DFT results

formula & space group & system & theory & remark & result & observed \\
\hline
Ba2TaO4 & I4/mmm & start: r²SCAN & G0W0@r2SCAN & - & G0W0 quasiparticle weight at the Fermi level (r2SCAN starting point) 0.62; G0W0/r2SCAN relative band narrowing at E$_{F}$ 4 %; G0W0 occupied bandwidth (r2SCAN starting point) 1.33 eV & - \\
tetragonal BaSrCa$_{2}$Pt & P4/mmm, no. 123 & - & DFT-PBEsol & - & a-axis lattice constant 5.707 Å; cell length c 5.936 Å; ρ 4.296 g cm⁻³; average nearest-neighbor distance 3.113 Å & - \\
hexagonal LiW$_{3}$Te$_{3}$ & P6$_{3}$/m, no. 176 & - & r2SCAN+rVV10 & - & ħω_p,a 0.26 eV; plasma frequency ω$_{p}$ along b 0.26 eV; c-axis plasma frequency 3.05 eV; largest intraband plasma frequency 3.05 eV; ratio of the highest to the intermediate plasma energy ħω_p 10.2 & - \\
rhombohedral NaCa$_{3}$SbO$_{6}$ & R$\bar{3}$c, no. 167 & - & hybrid DFT (HSE06) & - & theoretical energy band gap 5.1 eV & - \\
orthorhombic Sr$_{2}$Au$_{3}$ & Immm, no. 71 & - & DFT (r2SCAN) & - & DOS at the Fermi level (SOC included) 0.43 per eV per atom & - \\
rhombohedral Li$_{4}$Ta$_{3}$NbO$_{12}$ & R3, no. 146 & calculated at 600 K & DFT (r2SCAN) & - & cubic force at classical thermal amplitudes (% of harmonic) 22; percent of heat-carrying phonon scattering due to four-phonon processes 12; wave-like tunneling share of κ$_{L}$ in percent 33 & - \\
rhombohedral KGdO$_{2}$ & R$\bar{3}$m, no. 166 & - & hybrid DFT (HSE06) & - & theoretical E$_{g}$ (direct) 5.41 eV & - \\
tetragonal FePt$_{4}$ & I4/m, no. 87 & (101) face, top layer Fe, then Pt & DFT (r2SCAN) & - & E$_{vac}$ − E$_{F}$ 4.5 eV & - \\
orthorhombic RbAlS$_{2}$ & Immm, no. 71 & - & hybrid DFT (HSE06) & - & average volume per atom 30 Å3/atom & - \\
hexagonal MnTa$_{3}$S$_{6}$ & P6$_{3}$22, no. 182 & - & DFT (r2SCAN) & - & distance between the nearest tantalum and sulfur atoms 2.47 Å; distance between the nearest manganese and sulfur atoms 2.52 Å & - \\
monoclinic CsUO$_{3}$F & P2$_{1}$/m, no. 11 & - & hybrid DFT (HSE06) & - & theoretical energy band gap 4.0 eV & - \\
Ru7B3 & P63mc & - & vdW-DF2 & - & average DOS within approximately ±0.4 eV of the Fermi level 0.874 states/eV per atom & - \\
wurtz-kesterite Ag$_{2}$ZnSiS$_{4}$ & - & uniaxial strain ε = +3% along [010] & hybrid DFT (HSE06) & - & theoretical energy band gap 2.9 eV & unstrained Ag2ZnSiS4 (monoclinic, Pc): band gap = 3.28 eV (direct) \\
tetragonal Ag$_{3}$CuS$_{2}$ & I4$_{1}$/a, no. 88 & - & r2SCAN with spin–orbit coupling & The undoped crystal's own electrons and holes change the coefficient by 10 μV/K or more up to 10¹⁸ per cm³ at 900 K, and the second set's often at heavier doping and lower temperature too. Those values hang on the gap, and on giving electrons and holes the same relaxation time. r2SCAN usually makes a gap too narrow. HSE06 gives these bands a gap of 1.94 eV & intrinsic carrier conc. (T = 900 K) 7.9e+16 cm⁻³ & - \\
rhombohedral CaBiO$_{3}$ & R3, no. 146 & - & DFT (r2SCAN) & - & Bader partial charge averaged over Ca sites 1.60 e; Bader partial charge averaged over Bi sites 2.24 e; Bader partial charge averaged over O sites -1.28 e & - \\
Cr2Cu2As3O & P4/nmm & - & hybrid DFT (HSE06) & - & theoretical energy band gap 0.0 eV & - \\